Computed values

Sr3B6O11(OH)2 in P-1 was studied in DFT-r2SCAN, where its C24 equals -16.7 GPa, its C25 equals 4.8 GPa, its C26 equals -13.3 GPa, its C34 equals -7.6 GPa, its C35 equals -18.4 GPa and its C36 equals -3.6 GPa.
Nb3VB7 in Cmcm was studied in DFT-r2SCAN, where its C11 equals 525 GPa, its C12 equals 152 GPa, its C13 equals 158 GPa, its C22 equals 545 GPa, its C23 equals 161 GPa and its C33 equals 542 GPa.